Simulation summary

1. Mg8Ti3NbCO7N4 [P3m1]: r²SCAN, from the optical spectrum ωp,intra 2.86 eV